Simulation summary

According to PET-MAD-S 1.6+D3(BJ) (machine-learned potential), NaAgIn2S4 [C2/m] has a volume of the unit cell of 324.5 Å³ and a number of atoms in the cell of 16.
According to SCAN, KGeP [P3m1, No. 156] has a volume of the unit cell of 75.27 Å³ and a number of atoms in the cell of 3.
At the HSE level, yttrium carbonate fluoride [P-62c, No. 190] shows a volume of the unit cell (Z = 6) of 377.6 Å³ and a volume per atom of 10.49 Å³.
According to revTPSS, HZO [R-3m, No. 166] has a volume of the unit cell (hexagonal axes, 18 atoms) of 196.1 Å³.
At the GGA-PBEsol level, KNa2PO3S [Cm, No. 8] shows a volume of the unit cell (Z = 2) of 263.0 Å³.
At the SevenNet-l3i5 (machine-learned potential) level, PdFePtNi [Pmmm] shows a volume of the unit cell of 54.94 Å³ and a number of atoms in the cell of 4.
At the GGA-PBE level, LiPd2BiO4 [P4/nmm, No. 129] shows a volume of the unit cell of 215.7 Å³ and a number of formula units Z of 2.
At the DFT-LDA level, TiCrRu2N2 [P4mm, No. 99] shows a volume of the unit cell of 63.75 Å³ and a number of atoms in the cell of 6.
At the GGA-PBEsol level, La4Ga2O [I4/mmm, No. 139] shows a volume of the unit cell (Z = 2) of 370.5 Å³ and a volume per atom of 26.47 Å³.
According to r²SCAN, Cs2Rb2ZnBi2 [R-3m, No. 166] has a volume of the unit cell (hexagonal axes) of 1118 Å³ and a number of formula units Z of 3.
At the SevenNet-l3i5 (machine-learned potential) level, KNaTa2S6 [P4/mmm, No. 123] shows a volume of the unit cell of 226.9 Å³ and a number of formula units Z of 1.
At the MACE-MPA-0 (machine-learned potential) level, BiGaO3 [Cm, No. 8] shows a volume of the unit cell of 137.5 Å³, a number of formula units Z of 2 and a volume per atom of 13.75 Å³.